Computed values

With HSE, we obtain for wurtzite mercury(II) telluride (No. 186) (remark: doubtful: it includes the strain energy of another functional's geometry) a relative energy vs. the P63/mmc polymorph of -170.4 meV per atom.